Calculated properties

With r2SCAN+U and HSE06, we obtain for C4CaFe3O12 (R3) a strongest infrared line wavenumber of 1395 cm⁻¹, an integrated intensity of the strongest infrared absorption band of 9473 km/mol, a sum of IR intensities of 16721 km/mol and a max. polar LO freq. of 1597 cm⁻¹.
With r2SCAN, we obtain for the (011) surface plane of Ag2O3Si (P2_12_12_1) an E_surf of 0.69 J/m².
Calculations on Al on the Ca site in Al2CaO6Si (Cc) with r2SCAN with HSE06 band edges yield a number of unpaired electrons in the +1 charge state of 0.00, a number of unpaired electrons in the 0 charge state of 1 and a number of unpaired electrons in the -1 charge state of 0.00.
Calculations on Os-189 Mossbauer data on HfOs (Pm-3m) with r2SCAN yield an Os isomer shift relative to a ¹⁸⁹Ir source of -0.70 mm/s and an e²qQ for Os of 0.00 mm/s.
Calculations on Na3PaNp2N6 (C2/m) with r2SCAN yield a CBM effective mass of 5.10 m0.
With r2SCAN+U, we obtain for Cl6K2NaNp (P2_1/c) a magnetic moment per atom of 0.40 μB/atom.
With r2SCAN, we obtain for LaPd2Sn2 (C2/m) an absorption cross section per particle volume (C_abs/V) for a small sphere immersed in water, 400 to 700 nm of 23 μm²/μm³ and an absorption cross section per particle volume (C_abs/V) for a small sphere immersed in water, 700 to 1350 nm of 7.6 μm²/μm³.
With r2SCAN+rVV10, we obtain for CaBr2·2H2O (C2/m) an energy separation between the two highest valence bands of 0.21 eV.